{"compound": "CdMgGe2As4", "space_group": "I-4", "method": "r2SCAN+rVV10", "mh* (ab plane) [m_0]": 0.46, "mh* (∥ c) [m_0]": 0.24}
{"compound": "C2F4 (tetrafluoroethene)", "space_group": "P2_1/c", "method": "r2SCAN+rVV10", "hole effective mass at 4° from the c axis [m_0]": 3.6, "effective hole mass parallel to b [m_0]": 3.9, "valence-band hole effective mass at an angle of 4° to the reciprocal axis a* [m_0]": 46}
{"compound": "Ba2AsF7", "space_group": "C2/c", "method": "r2SCAN meta-GGA", "m* of holes at 13° from the normal to (001) [m_0]": 8.9, "hole mass 13° off the a-axis [m_0]": 10, "effective hole mass parallel to b [m_0]": 17}
{"compound": "CsK2CoO2", "space_group": "I4/mmm", "method": "r2SCAN meta-GGA", "mh* (ab plane) [m_0]": 5.9}
{"compound": "LiOH·H2O", "space_group": "C2/m", "method": "r2SCAN+rVV10", "valence-band hole effective mass at an angle of 19° to the reciprocal axis a* [m_0]": 2.8, "effective hole mass parallel to b [m_0]": 3.4, "hole effective mass at 19° from the c axis [m_0]": 21}
{"compound": "Sr3Ce2ZrAs6", "space_group": "C2/m", "method": "r2SCAN+rVV10", "effective hole mass parallel to b [m_0]": 0.77, "hole effective mass along a [m_0]": 0.78, "hole effective mass perpendicular to the ab plane [m_0]": 1.3}
{"compound": "poitevinite (CuSO4·H2O)", "method": "r2SCAN+rVV10", "hole eff. mass (6° from [111]) [m_0]": 11, "hole eff. mass (19° from [1−11]) [m_0]": 32}
{"compound": "ordered Cs0.75Li0.25F", "space_group": "C2/m", "method": "r2SCAN meta-GGA", "effective hole mass parallel to b [m_0]": 4.1, "hole mass 9° off the a-axis [m_0]": 16, "m* of holes at 9° from the normal to (001) [m_0]": 23}
{"compound": "C8H22N2O7", "space_group": "P2_1", "method": "r2SCAN+rVV10", "mh* normal to the bc plane [m_0]": 10, "mh* (∥ c) [m_0]": 28, "effective hole mass parallel to b [m_0]": 31}
{"compound": "rubidium potassium silver chloride (RbKAgCl3)", "space_group": "P2_1/m", "method": "r2SCAN+rVV10", "effective hole mass parallel to b [m_0]": 1.3}
{"compound": "strontium phosphide (SrP5)", "space_group": "P2_1", "method": "r2SCAN meta-GGA", "effective hole mass parallel to b [m_0]": 0.72, "hole eff. mass (6° from [10−1]) [m_0]": 2.5, "hole eff. mass (10° from [101]) [m_0]": 3.9}
{"compound": "thallium mercury palladium bromide (TlHg2PdBr8)", "space_group": "P-1", "method": "r2SCAN+rVV10", "mh* (12° from b*) [m_0]": 2.4, "m* of holes at 8° from the normal to (001) [m_0]": 3.7, "hole mass 13° off the a-axis [m_0]": 10}
{"compound": "C28H28Br2N4O10Zn", "space_group": "P-1", "method": "r2SCAN+rVV10", "hole effective mass along a [m_0]": 2.3, "mh* (8° from b) [m_0]": 25}
{"compound": "InKCl2F2", "space_group": "P4/mmm", "method": "r2SCAN meta-GGA", "mh* (ab plane) [m_0]": 2.5, "mh* (∥ c) [m_0]": 0.56}
{"compound": "rubidium cadmium indium chloride (Rb2Cd2InCl7)", "space_group": "I4/mmm", "method": "r2SCAN+rVV10", "mh* (ab plane) [m_0]": 1.4}
{"compound": "C16H16N2O5S", "space_group": "P21", "method": "r2SCAN+rVV10", "hole effective mass along a [m_0]": 2.5, "effective hole mass parallel to b [m_0]": 27}